Calculated properties

Formula & Space group & System & experiment & Functional & Remark & Result \\
\hline
ScNiAl2 & Cmcm & (001) surface, 16.6 Å film & - & r2SCAN+rVV10 & - & density of states N(E) averaged over approximately E_F ± 0.2 eV 0.470 states/eV per atom \\
Mg4Cu3Ga & P4/mmm, no. 123 & keeping the Mg4Au3Ga lattice & - & rev-vdW-DF2 & doubtful & density of states N(E) averaged over approximately E_F ± 0.2 eV 0.334 states/eV per atom \\
Mo5Al2C2N & R-3m, no. 166 & under an applied pressure of 10 GPa & - & MS2 & - & density of states N(E) averaged over approximately E_F ± 0.2 eV 0.891 states/eV per atom \\
Cr6GaGe & Pm-3, no. 200 & (001) plane strained biaxially by +2.4% & - & PBEsol & - & density of states N(E) averaged over approximately E_F ± 0.2 eV 0.788 states/eV per atom; strain energy E_s 19.06 meV atom⁻¹; mean biaxial stress (tension positive) 10.95 GPa \\
Ba2FeTaO6 & P4/mmm, no. 123 & (001) plane strained biaxially by -0.8% & - & BLYP & not the ground state & density of states N(E) averaged over approximately E_F ± 0.2 eV 0.220 states/eV per atom; spin polarisation in the vicinity of the Fermi level -62.76 %; largest local spin magnetic moment μ_spin 3.558 μ_B; strain energy E_s 1.402 meV atom⁻¹; mean biaxial stress (tension positive) -2.069 GPa \\
Hf2VC3(10-10) surface & P-3m1, no. 164 & d_slab = 8.2 Å & - & r2SCAN & - & density of states N(E) averaged over approximately E_F ± 0.2 eV 0.439 states/eV per atom \\
NCl & F-43m, no. 216 & - & - & LDA & - & density of states N(E) averaged over approximately E_F ± 0.2 eV 0.997 states/eV per atom; mean carrier speed at the Fermi energy 3.528 10⁵ m/s \\
MoPt3Si2 & P4/mmm, no. 123 & - & - & r2SCAN+rVV10 & - & density of states N(E) averaged over approximately E_F ± 0.2 eV 0.612 states/eV per atom \\
La2Pt & R-3m, no. 166 & - & - & r2SCAN & doubtful: it relaxed to a cell whose proportions differ from the given one's by over 8% & density of states N(E) averaged over approximately E_F ± 0.2 eV 1.121 states/eV per atom; mean carrier speed at the Fermi energy 3.251 10⁵ m/s \\
ZrTiNSe & R3m, no. 160 & - & - & AM05 & - & density of states N(E) averaged over approximately E_F ± 0.2 eV 0.563 states/eV per atom; mean carrier speed at the Fermi energy 4.097 10⁵ m/s \\
Ba2CuP2 & Cmc21 & +1.5% shear strain between [100] and [001] & - & HSE06 & doubtful: the run may have ended in a false, metastable or unconverged electronic or spin state & density of states N(E) averaged over approximately E_F ± 0.2 eV 0.407 states/eV per atom \\
L12 MnNi3 & Pm-3m & -1% uniaxial strain along [110] & unstrained MnNi3 (Pm-3m): ordered moment 3.2 μB (for Mn, ordered alloy) & MVS & - & density of states N(E) averaged over approximately E_F ± 0.2 eV 0.715 states/eV per atom; mean carrier speed at the Fermi energy 3.563 10⁵ m/s; spin polarisation in the vicinity of the Fermi level -56.24 %; largest local spin magnetic moment μ_spin 3.556 μ_B \\
Nb5WMn4(101) surface & P4/mmm, no. 123 & d_slab = 12.0 Å & - & HSE06 & - & density of states N(E) averaged over approximately E_F ± 0.2 eV 0.388 states/eV per atom; spin polarisation in the vicinity of the Fermi level -1.91 %; largest local spin magnetic moment μ_spin 4.229 μ_B \\
orthorhombic OsB2 & Pmmn, no. 59 & (001) plane strained biaxially by -2% & - & HSEsol & - & density of states N(E) averaged over approximately E_F ± 0.2 eV 0.131 states/eV per atom; strain energy E_s 17.88 meV atom⁻¹; mean biaxial stress (tension positive) -16.72 GPa \\
NiAs-type TiTe & P63/mmc & at 4.5 GPa & - & optB86b-vdW & - & density of states N(E) averaged over approximately E_F ± 0.2 eV 0.612 states/eV per atom; mean carrier speed at the Fermi energy 2.119 10⁵ m/s \\
Ta3VRh4 & I4/mmm & - & - & r2SCAN & - & density of states N(E) averaged over approximately E_F ± 0.2 eV 0.844 states/eV per atom \\
TiMo2Ru & F-43m & at 9 GPa & - & GW (G0W0 from PBEsol) & doubtful & density of states N(E) averaged over approximately E_F ± 0.2 eV 0.335 states/eV per atom \\
AgNi2VS4 & P-42m, no. 111 & +2.4% strain along [110], no Poisson relaxation & - & OFR2 & - & density of states N(E) averaged over approximately E_F ± 0.2 eV 0.616 states/eV per atom; spin polarisation in the vicinity of the Fermi level -79.47 %; largest local spin magnetic moment μ_spin 0.653 μ_B \\
TaAu5 & C2/m, no. 12 & under an applied pressure of 6 GPa & - & LDA & - & density of states N(E) averaged over approximately E_F ± 0.2 eV 0.434 states/eV per atom \\
HfTiZrSn & P4mm, no. 99 & keeping the HfTiNbSn lattice & - & HSE06 & - & density of states N(E) averaged over approximately E_F ± 0.2 eV 0.916 states/eV per atom; mean carrier speed at the Fermi energy 3.323 10⁵ m/s \\
TaSnSe2 & P-6m2, no. 187 & uniaxial strain ∥ [1-100]: -1.5% & - & HSE06 & - & density of states N(E) averaged over approximately E_F ± 0.2 eV 0.302 states/eV per atom; mean carrier speed at the Fermi energy 5.734 10⁵ m/s; strain energy E_s 2.395 meV atom⁻¹; applied uniaxial stress (σ > 0 for tension) -2.200 GPa \\
Lu2Ni2Al & Immm, no. 71 & - & - & r2SCAN & - & density of states N(E) averaged over approximately E_F ± 0.2 eV 0.579 states/eV per atom \\
Ga4AlAsSb4 & R3m & - & - & OFR2 & - & density of states N(E) averaged over approximately E_F ± 0.2 eV 0.035 states/eV per atom \\
MoPt & Pmma, no. 51 & applied [010]–[001] shear of +1.2% & - & r2SCAN+SOC & - & density of states N(E) averaged over approximately E_F ± 0.2 eV 0.671 states/eV per atom; mean carrier speed at the Fermi energy 3.782 10⁵ m/s; strain energy E_s 0.919 meV atom⁻¹; shear component of the stress tensor 1.613 GPa \\